crystal; space group; method; wavenumber of the lowest-lying optical phonon at the Brillouin zone centre (negative if imaginary) [cm-1]
Ga₃P₂Sb; #115; DFT-HSE06; 47.90